Within DFT (r2SCAN), Pt$_3$Co$_2$ in I4/mmm is found to have a D(E$_F$) of 0.68 per eV per atom.

Within DFT (r2SCAN), Cs2KRhF6 in Fm-3m is found to have a m$_e$* of 3.70 m_e.

Within r2SCAN+rVV10 with HSE06 band edges, 1L-WSSe (Se side down) supported on Mo(111) (remark: this method failed a lab check: a barrier's change between two contacts, against spectra) is found to have a φ$_{Bn}$ of 0.725 eV and a φ$_{Bp}$ of 1.205 eV.

Pt$_5$TiSb in P4/mmm was studied in DFT (r2SCAN), where its ρλ figure of merit along the worst transport axis equals 16.3 ×10⁻¹⁶ Ω m².

Within DFT (r2SCAN), Ga$_2$Pd$_7$Hf in I4/mmm is found to have an average atomic basin volume of hafnium from Bader analysis of 12.5 Å3, an average atomic basin volume of palladium from Bader analysis of 17.9 Å3 and an average atomic basin volume of gallium from Bader analysis of 11.7 Å3.

The (110) surface plane of antiperovskite AlLa$_3$N (a half-occupied layer of La termination above LaAlN) was studied in r2SCAN+rVV10, where its surface formation energy equals 1.14 J m⁻².

Within r2SCAN with HSE06 band edges, Al replacing Zn in stannite CZGSe (under the most favorable growth conditions for the defect) is found to have a defect formation energy at the valence band maximum (q = +1) of 0.02 eV and a defect formation energy at the valence band maximum (q = 0) of 0.82 eV.

PtRb$_2$BrCl$_3$ in Amm2 was studied in r2SCAN+rVV10 shifted to the HSE06 gap, where its direct absorption edge (α = 1 μm⁻¹) equals 4.98 eV, its calculated energy difference ΔE (absorption onset minus band gap) equals 1.73 eV, its direct absorption edge (α = 10 μm⁻¹) equals 5.15 eV, its optical absorption coefficient for vertical transitions at a wavelength of 589 nm equals 0.00 per μm and its ideal solar cell efficiency for a 0.5 μm thick absorber with direct absorption only equals 0.1 %.

Within DFT (r2SCAN), a film of Os on BeTe(110) is found to have an areal energy density of the interface of 2.33 J m⁻².

CuPt$_3$Ba$_2$Ge$_4$ in P$\bar{4}$m2 was studied in DFT (r2SCAN), where its abs. cross section per particle volume (small sphere in water, 400–700 nm) equals 27 μm²/μm³ and its abs. cross section per particle volume (small sphere in water, 700–1350 nm) equals 6.2 μm²/μm³.

Within DFT (PBEsol), ZnCd$_2$BeS$_4$ in R3m (+2.4% uniaxial strain parallel to [11$\bar{2}$0]) is found to have a lowest zone-centre optic mode frequency (negative when imaginary) of 33.41 cm⁻¹, a ⟨ε$_∞$⟩ of 6.080 and a n$_{avg}$ (long-wavelength limit, mean over directions) of 2.466.

Rh$_{12}$Hf$_3$Sc in P4/mmm was studied in DFT (r2SCAN), where its stiffness matrix element C$_{11}$ equals 333 GPa, its stiffness matrix element C$_{12}$ equals 178 GPa, its stiffness matrix element C$_{13}$ equals 178 GPa, its stiffness matrix element C$_{33}$ equals 331 GPa, its stiffness matrix element C$_{44}$ equals 151 GPa and its stiffness matrix element C$_{66}$ equals 152 GPa.